Simulation summary

When HgMg3S2Te2 in Cm is calculated with PBEsol, the mean distance between the Mg site and its first-shell neighbors is 2.559 Å.